First-principles data

DFT-r2SCAN gives Ni8PdP2 (P-1, no. 2) a V/N of 11 A^3/atom.

DFT-HSE06 predicts that NbCo3Al2 (P4/mmm) (at 10 GPa) has a softest optical mode frequency at q = 0 (negative if unstable) of 149.9 1/cm.

WC gives KCaSb (P4/nmm, no. 129) an electron band mass of 0.23 m0.

HSE12 gives FeCo3Pd (P-1) (P-1 order with 75% unlike pairs) (remark: doubtful: it includes the strain energy of another functional's geometry) a configurational energy (Cm ordering taken as zero) of 20.80 meV per atom.

PET-OMAD-S (machine-learned potential) gives WTi3C4 (Amm2, no. 38) a softest optical mode frequency at q = 0 (negative if unstable) of 116.1 1/cm.

r²SCAN+rVV10 shifted to the HSE06 gap predicts that Rh2TeSeBr2 (Cm, no. 8) has a theoretical offset of the absorption onset above the band gap of 0.23 eV, a photon energy hν at the 10 per micron onset of direct absorption of 2.18 eV, an optical absorption coefficient for vertical transitions at a wavelength of 589 nm of 6.2 per μm and a theoretical maximum power conversion efficiency of a 0.5 μm thick solar cell from direct absorption of 23.9 %.

DFT-r2SCAN gives Li2ZnSi (P63/mmc, no. 194) an intraband plasma frequency of 2.95 eV, a Fermi velocity vF (rms) of 7.74 ×10⁵ m/s, a ρλ of 44.5 ×10⁻¹⁶ Ω m², a minimum plasma frequency of 1.74 eV, a ħω_p (max) of 3.40 eV and a ρ0λ along the best axis of 33.2 ×10⁻¹⁶ Ω m².

DFT-r2SCAN predicts that V2Mo3Cr2 (C2/m) has a maximum ρλ over the transport axes of 22.1 ×10⁻¹⁶ Ω m².

DFT-r2SCAN predicts that Zr10GaSb6 (P-31m) has a dNN(Zr–Ga) of 2.70 Å, a dNN(Zr–Sb) of 2.92 Å and a NN Zr–Zr separation of 2.93 Å.

DFT-r2SCAN gives ZrW2N3 (Cm, no. 8) a total EPC strength λ of 0.625 and an electronic mean free path ℓ at 300 K of 4.056 nm.

DFT-HSE06 gives Ti2TaAl5 (Pmmm) a ΘD (elastic) of 544.0 K.

DFT-r2SCAN gives PbTa2V2O11 (R-3m) a Pb 6s PDOS per atom integrated over occupied states of 1.9, a centre of gravity of the occupied Pb 6s states with respect to the top of the valence band of -5.24 eV, a Pb 6p PDOS per atom integrated over occupied states of 0.7, a centre of gravity of the occupied Pb 6p states with respect to the top of the valence band of -3.10 eV, a Ta 5d PDOS per atom integrated over occupied states of 2.3 and a centre of gravity of the occupied Ta 5d states with respect to the top of the valence band of -3.80 eV.